{"compound": "Bi3B5O12", "space_group": "Pnma", "system": "Be on B's site, site 4c at 0.44 0.25 0.61", "method": "r²SCAN+rVV10 with HSE06 band edges", "remark": "further charges may be stable", "transition level above valence band (0/-1) [eV]": 1.31, "transition level below conduction band (0/-1) [eV]": 3.39}